{"formula": "Ag5Zn2Sn", "sg": "I4/mmm", "xc": "r²SCAN", "n(Ag 4d) per atom summed over filled states": 9.8, "band center ε_4d − EF of occupied Ag states [eV]": -5.29, "n(Zn 3d) per atom summed over filled states": 10, "band center ε_3d − EF of occupied Zn states [eV]": -7.75, "n(Sn 5s) per atom summed over filled states": 1.6, "band center ε_5s − EF of occupied Sn states [eV]": -7.97}
{"formula": "Ga1 Mg2 Sr1 Zn1", "sg": "#107", "xc": "r²SCAN", "n(Zn 3d) per atom summed over filled states": 10, "band center ε_3d − EF of occupied Zn states [eV]": -7.28, "n(Ga 4s) per atom summed over filled states": 1.7, "band center ε_4s − EF of occupied Ga states [eV]": -5.98, "n(Ga 4p) per atom summed over filled states": 3.6, "band center ε_4p − EF of occupied Ga states [eV]": -1.58}
{"formula": "Bi1 La4 O1 Sn1", "sg": "#63", "xc": "r2SCAN+rVV10", "n(La 5d) per atom summed over filled states": 1.9, "band center ε_5d − EF of occupied La states [eV]": -2.00, "n(La 4f) per atom summed over filled states": 0.2, "band center ε_4f − EF of occupied La states [eV]": -2.05, "n(Sn 5s) per atom summed over filled states": 1.4, "band center ε_5s − EF of occupied Sn states [eV]": -6.94}
{"formula": "Pd4 Pt5 Zn1", "sg": "#123", "xc": "r²SCAN", "n(Pd 4d) per atom summed over filled states": 9.2, "band center ε_4d − EF of occupied Pd states [eV]": -2.72, "n(Pt 5d) per atom summed over filled states": 9.0, "band center ε_5d − EF of occupied Pt states [eV]": -3.09, "n(Zn 3d) per atom summed over filled states": 10, "band center ε_3d − EF of occupied Zn states [eV]": -7.20}
{"formula": "Au2 Ga1 La2", "sg": "#127", "xc": "r²SCAN", "n(La 5d) per atom summed over filled states": 2.2, "band center ε_5d − EF of occupied La states [eV]": -2.57, "n(La 4f) per atom summed over filled states": 0.2, "band center ε_4f − EF of occupied La states [eV]": -2.17, "n(Au 5d) per atom summed over filled states": 9.5, "band center ε_5d − EF of occupied Au states [eV]": -5.15}
{"formula": "In2AlSb3", "sg": "I-4m2", "xc": "r2SCAN+rVV10", "n(In 5s) per atom summed over filled states": 1.1, "VBM-referenced center of mass of the occupied In 5s partial DOS [eV]": -5.95, "n(In 5p) per atom summed over filled states": 1.9, "n(Al 3p) per atom summed over filled states": 1.9, "n(Sb 5s) per atom summed over filled states": 1.5, "VBM-referenced center of mass of the occupied Sb 5s partial DOS [eV]": -9.43}
{"formula": "Al3 N3 Nb4 Y2", "sg": "#15", "xc": "r²SCAN", "n(Y 4d) per atom summed over filled states": 1.9, "band center ε_4d − EF of occupied Y states [eV]": -2.70, "n(Nb 4d) per atom summed over filled states": 3.9, "band center ε_4d − EF of occupied Nb states [eV]": -2.95, "n(Al 3p) per atom summed over filled states": 2.3, "band center ε_3p − EF of occupied Al states [eV]": -2.93}
{"formula": "Ge1 Te4 Th4", "sg": "#12", "xc": "r2SCAN+rVV10", "n(Th 6d) per atom summed over filled states": 2.8, "n(Th 5f) per atom summed over filled states": 0.5, "band center ε_5f − EF of occupied Th states [eV]": -1.99, "n(Ge 4s) per atom summed over filled states": 1.2, "band center ε_4s − EF of occupied Ge states [eV]": -8.38, "n(Ge 4p) per atom summed over filled states": 2.8}